Calculated properties

NbTi3H6 (R-3m)
functional: GGA-PBE
volume of the unit cell (hexagonal axes): 257.7 Å³
number of formula units Z: 3

ZrSc2Ti3Sn3 (Amm2)
functional: r2SCAN+SOC
volume of the unit cell: 380.8 Å³
number of formula units Z: 2
volume per atom: 21.16 Å³